Calculated properties

Within r²SCAN, NaLiReF6 (P-31c) is found to have a ΔE to next VB (same spin) of 0.00 eV.

Li2MgHgF8 (Cmmm, orthorhombic) was studied in r²SCAN, where its ΔE to next VB (same spin) equals 0.00 eV.

KGdPo2 (R-3m, rhombohedral) was studied in r²SCAN+rVV10, where its ΔE to next VB (same spin) equals 0.01 eV.

CuCrZrS4 (Cm, monoclinic) was studied in r²SCAN, where its ΔE to next VB (same spin) equals 0.01 eV.

Ba3Mn2HfO9 (P6_3/mmc, hexagonal) was studied in r²SCAN+U, where its ΔE to next VB (same spin) equals 0.00 eV.

Cs2LiMnCl6 (C2/m) was studied in r²SCAN+U+rVV10, where its ΔE to next VB (same spin) equals 0.65 eV and its energy separation between the spin-up and spin-down valence-band maxima equals 0.66 eV.

Ca2MnNb2O8 (C2/c, monoclinic) was studied in r²SCAN+U, where its ΔE to next VB (same spin) equals 0.00 eV.

Within r²SCAN+U, SrFe3(PO4)3 (Imma, orthorhombic) is found to have a ΔE to next VB (same spin) of 0.00 eV.

Li4RhOsO6 (C2, monoclinic) was studied in r²SCAN, where its ΔE to next VB (same spin) equals 0.02 eV.

Rb2NaUF8 (I-4m2, tetragonal) was studied in r²SCAN+U, where its ΔE to next VB (same spin) equals 1.97 eV and its energy separation between the spin-up and spin-down valence-band maxima equals 2.04 eV.

Ca2CuFeO3Se (P4/nmm, tetragonal) was studied in r²SCAN, where its ΔE to next VB (same spin) equals 0.00 eV.

Within r²SCAN+U, Sr2YFe3O8 (P4/mmm, tetragonal) is found to have a ΔE to next VB (same spin) of 1.24 eV.

MnPaSeS2 (P2_1/m, monoclinic) was studied in r²SCAN, where its ΔE to next VB (same spin) equals 0.26 eV.

Li3PuO4 (I4/mmm, tetragonal) was studied in r²SCAN, where its ΔE to next VB (same spin) equals 0.22 eV.

LiBi2PdO6 (R3, rhombohedral) was studied in r²SCAN, where its ΔE to next VB (same spin) equals 0.07 eV.

CsNpCl6 (R-3m) was studied in r²SCAN+rVV10, where its ΔE to next VB (same spin) equals 0.22 eV.

Within r²SCAN+U, CsNiTiOF5 (Imma) is found to have a ΔE to next VB (same spin) of 0.00 eV.

Within r²SCAN+rVV10, Ba2N2Te (C2/m, monoclinic) is found to have a ΔE to next VB (same spin) of 0.06 eV.

Li3Pb2USe6 (C2/m, monoclinic) was studied in r²SCAN+rVV10, where its ΔE to next VB (same spin) equals 0.23 eV.

TiIBr2 (Amm2, orthorhombic) was studied in r²SCAN+U+rVV10, where its ΔE to next VB (same spin) equals 0.00 eV.

Rb3ZnNi2F9 (P-3m1, trigonal) was studied in r²SCAN+U, where its ΔE to next VB (same spin) equals 0.00 eV.

MnZrSe3 (C2/m, monoclinic) was studied in r²SCAN, where its ΔE to next VB (same spin) equals 0.45 eV.

RbLiPu2S4 (Cmcm, orthorhombic) was studied in r²SCAN, where its ΔE to next VB (same spin) equals 0.23 eV.

BaEu2V2O8 (R-3m, rhombohedral) was studied in r²SCAN, where its ΔE to next VB (same spin) equals 0.00 eV.

Within r²SCAN+U, TiV3(PO4)6 (R3, rhombohedral) is found to have a ΔE to next VB (same spin) of 1.04 eV and an energy separation between the spin-up and spin-down valence-band maxima of 1.04 eV.

Within r²SCAN, CuMgP2O7 (P-1, triclinic) is found to have a ΔE to next VB (same spin) of 0.00 eV.

Sr4TaVO8 (Cmmm, orthorhombic) was studied in r²SCAN+U, where its ΔE to next VB (same spin) equals 0.14 eV.

Within r²SCAN+U+rVV10, Mn3Ga2Br8 (C2/m) is found to have a ΔE to next VB (same spin) of 0.03 eV.

FrMnAlF6 (Imma, orthorhombic) was studied in r²SCAN+U, where its ΔE to next VB (same spin) equals 0.38 eV.

Within r²SCAN+rVV10, FrTiPo2 (C2/c, monoclinic) is found to have a ΔE to next VB (same spin) of 0.01 eV.

Within r²SCAN+U, Mg14TiVO16 (Pmmm, orthorhombic) is found to have a ΔE to next VB (same spin) of 0.00 eV.

Within r²SCAN+U, Li4CrSbO6 (C2, monoclinic) is found to have a ΔE to next VB (same spin) of 0.04 eV.